Calculated properties

ScPdB₄ [Pbam] by r2SCAN => energy above the convex hull 83 meV per atom, E_coh 5.93 eV atom⁻¹, total DOS at the Fermi energy 0.32 per eV per atom, γ_band 4.50 mJ/(mol K²), volumetric mass density 5.53 g/cm³
NbFeIrNi [Pmmm] by PBEsol+DMFT => coefficient of the T-linear term in the electronic heat capacity 19.864 mJ/(mol K²)
ordered Mg₀.₅Zn₀.₅Ag [Fm-3m] by r2SCAN, harmonic, at constant volume => harmonic vibrational heat capacity at 298 K calculated with r2SCAN 47.8 J/(mol K)
Cr [Im-3m], +6.75% shear strain between [001] and [110] by PBEsol+DMFT => coefficient of the T-linear term in the electronic heat capacity 1.891 mJ/(mol K²); vs measured: unstrained Cr (bcc, Im-3m): Sommerfeld coefficient = 1.4 mJ/(mol K²)
CaPt₂In₃ [Pn-3m] by r2SCAN => energy above the convex hull 77 meV per atom, E_coh 4.14 eV atom⁻¹, total DOS at the Fermi energy 0.57 per eV per atom, γ_band 8.04 mJ/(mol K²), volumetric mass density 9.24 g/cm³, formation energy per atom including spin-orbit coupling -0.674 eV atom⁻¹
Mg2HgZnS4 [I-42m], element: Zn by r2SCAN, harmonic, at constant volume => harmonic vibrational heat capacity at 298 K calculated with r2SCAN 179.2 J/(mol K)
ordered Mn₂Ga₀.₅Al₀.₅ [P-1] by r2SCAN => energy above the convex hull 33 meV per atom, E_coh 3.41 eV atom⁻¹, total DOS at the Fermi energy 0.61 per eV per atom, γ_band 4.35 mJ/(mol K²), volumetric mass density 6.09 g/cm³
MgZnSiO₄ [R3] by first-order quasi-harmonic phonons in HSE06 (with r2SCAN's k-mesh correction) => coefficient of linear thermal expansion α_L at 300 K, averaged over directions (HSE06 hybrid functional) 1.4 10⁻⁶/K, average linear CTE (300–1000 K, HSE06) 3.0 10⁻⁶/K, thermodynamic Grüneisen parameter at 300 K calculated with the HSE06 hybrid functional 0.23, HSE06 thermal pressure coefficient at 300 K 0.51 MPa/K, Reuss bulk modulus B_R at 300 K (HSE06) 123.5 GPa, HSE06 isobaric heat capacity at 300 K 119.0 J/(mol K)
TiO [P1] by r2SCAN+U => energy above the convex hull 96 meV per atom, total DOS at the Fermi energy 0.04 per eV per atom, γ_band 0.18 mJ/(mol K²), volumetric mass density 4.97 g/cm³; vs measured: TiO (phase not stated): density = 4.958 g/cm³ (298 K)
CuGa₂ with 3/7 of the Cu sublattice occupied by Ag by r2SCAN => volumetric change from elements to compound -5.98 %, formation energy relative to the pure elements -0.0119 eV/atom, energy relative to the lowest-energy decomposition products 0.035 eV/atom
double perovskite Ba2MnWO6 [Fm-3m] by r2SCAN+U => isochoric heat capacity C_V at T = 50 K 49 J/(mol K), isochoric heat capacity C_V at T = 100 K 109 J/(mol K), isochoric heat capacity C_V at T = 200 K 174 J/(mol K), isochoric heat capacity C_V at T = 298 K 205 J/(mol K), isochoric heat capacity C_V at T = 600 K 236 J/(mol K), isochoric heat capacity C_V at T = 1000 K 244 J/(mol K)
CuPdF4 [P21/c] by r2SCAN+rVV10 => isochoric heat capacity C_V at T = 50 K 30.0 J/(mol K), isochoric heat capacity C_V at T = 100 K 64.8 J/(mol K), isochoric heat capacity C_V at T = 200 K 106.8 J/(mol K), isochoric heat capacity C_V at T = 298 K 126.0 J/(mol K), isochoric heat capacity C_V at T = 600 K 142.8 J/(mol K), isochoric heat capacity C_V at T = 1000 K 147.0 J/(mol K)
Zn2Fe3CrO8 [R-3m] by r2SCAN+U => vibrational contribution to the entropy at 50 K 10 J/(mol K), vibrational contribution to the entropy at 100 K 48 J/(mol K), vibrational contribution to the entropy at 200 K 150 J/(mol K), vibrational contribution to the entropy at 298 K 245 J/(mol K), vibrational contribution to the entropy at 600 K 455 J/(mol K), vibrational contribution to the entropy at 1000 K 626 J/(mol K)
ScZrRhZn [P4mm] by r2SCAN => energy above the convex hull 60 meV per atom, E_coh 4.80 eV atom⁻¹, total DOS at the Fermi energy 0.64 per eV per atom, γ_band 6.00 mJ/(mol K²), volumetric mass density 7.12 g/cm³
Pd2SnS12 [P1] by r2SCAN+rVV10, harmonic, at constant volume => harmonic vibrational heat capacity at 298 K calculated with r2SCAN 328 J/(mol K)
K₃V₅O₁₄ [P31m] by r2SCAN => isochoric heat capacity C_V at T = 50 K 106 J/(mol K), isochoric heat capacity C_V at T = 100 K 209 J/(mol K), isochoric heat capacity C_V at T = 200 K 339 J/(mol K), isochoric heat capacity C_V at T = 298 K 411 J/(mol K), isochoric heat capacity C_V at T = 600 K 499 J/(mol K), isochoric heat capacity C_V at T = 1000 K 528 J/(mol K)
ScMg₃Zn₈ [P3m1] by r2SCAN => energy above the convex hull 0.0 meV per atom, E_coh 1.98 eV atom⁻¹, total DOS at the Fermi energy 0.31 per eV per atom, γ_band 8.8 mJ/(mol K²), volumetric mass density 5.50 g/cm³
L10 TiGa by PBEsol+DMFT => coefficient of the T-linear term in the electronic heat capacity 4.410 mJ/(mol K²)
CrO₂ [Pbcn] by a learned potential, quasi-harmonic to first order, at constant pressure, on a structure that the potential relaxed and DFT didn't => constant-pressure heat capacity at 300 K from a machine-learning potential 55.5 J/(mol K)
Magnéli phase V₈O₁₅ by r2SCAN => energy above the convex hull 1 meV per atom, E_coh 6.13 eV atom⁻¹, total DOS at the Fermi energy 0.27 per eV per atom, γ_band 14.7 mJ/(mol K²), volumetric mass density 4.71 g/cm³
CaIrGa [Pnma] by r2SCAN => energy above the convex hull 0.0 meV per atom, E_coh 4.69 eV atom⁻¹, total DOS at the Fermi energy 0.43 per eV per atom, γ_band 3.00 mJ/(mol K²), volumetric mass density 8.72 g/cm³, formation energy per atom including spin-orbit coupling -0.651 eV atom⁻¹
BaMg₂In₄Ga [R-3m] by r2SCAN => energy above the convex hull 144 meV per atom, E_coh 2.47 eV atom⁻¹, total DOS at the Fermi energy 0.44 per eV per atom, γ_band 8.24 mJ/(mol K²), volumetric mass density 5.40 g/cm³
hcp K [P63/mmc] by r2SCAN => entropy at 298.15 K 61.53 J/(mol K); vs measured: K (Im-3m): standard entropy = 64.18 J/(mol K) (298.15 K)
Cs3Cr2Cl9 [P63/mmc] by r2SCAN+U+rVV10 => isochoric heat capacity C_V at T = 50 K 130 J/(mol K), isochoric heat capacity C_V at T = 100 K 230 J/(mol K), isochoric heat capacity C_V at T = 200 K 305 J/(mol K), isochoric heat capacity C_V at T = 298 K 328 J/(mol K), isochoric heat capacity C_V at T = 600 K 343 J/(mol K), isochoric heat capacity C_V at T = 1000 K 347 J/(mol K)
SrRu₂S₄O₂ [C2], +1% biaxial strain in the (001) plane by PBEsol+DMFT => coefficient of the T-linear term in the electronic heat capacity 7.362 mJ/(mol K²)
SbAs₂P [R3m] by r2SCAN+rVV10 => energy above the convex hull 63 meV per atom, E_coh 3.06 eV atom⁻¹, total DOS at the Fermi energy 0.09 per eV per atom, γ_band 0.80 mJ/(mol K²), volumetric mass density 5.57 g/cm³, formation energy per atom including spin-orbit coupling 0.060 eV atom⁻¹
BaRh₂In [P6₃/mmc] by PBEsol+DMFT => coefficient of the T-linear term in the electronic heat capacity 8.336 mJ/(mol K²)
LaGeSbO₆ [P312] by r2SCAN, harmonic => edge wavenumber ratio ν_high/ν_low for the first gap in the r2SCAN lattice vibration spectrum (1 in the absence of a gap) 1.04, zero-point energy (r2SCAN) 70.6 meV per atom, r²SCAN-calculated S_vib at 298 K 168.3 J/(mol K)
Tb₂SiO₄Se [Pbcm] by r2SCAN => vibrational contribution to the entropy at 50 K 16.0 J/(mol K), vibrational contribution to the entropy at 100 K 53.6 J/(mol K), vibrational contribution to the entropy at 200 K 122.4 J/(mol K), vibrational contribution to the entropy at 298 K 177.6 J/(mol K), vibrational contribution to the entropy at 600 K 295.2 J/(mol K), vibrational contribution to the entropy at 1000 K 391.2 J/(mol K)
La5Ni6 [Cmmm] by r2SCAN => energy above the convex hull 9 meV per atom, E_coh 4.58 eV atom⁻¹, total DOS at the Fermi energy 0.88 per eV per atom, γ_band 22.8 mJ/(mol K²), volumetric mass density 7.26 g/cm³
zinc-blende Si₀.₅Ge₀.₅ [F-43m] by PBEsol => linear CTE α_avg (300 K) 4.185 10⁻⁶/K, mean Gruneisen parameter ⟨γ⟩ (300 K) 0.605, constant-pressure heat capacity (Cp) at 300 K 21.59 J/(mol K), entropy at 298.15 K 25.63 J/(mol K)
Zr6PdSb2 [P-62m] by r2SCAN => energy above the convex hull 0.0 meV per atom, E_coh 5.50 eV atom⁻¹, total DOS at the Fermi energy 0.67 per eV per atom, γ_band 14.31 mJ/(mol K²), volumetric mass density 7.53 g/cm³, formation energy per atom including spin-orbit coupling -0.683 eV atom⁻¹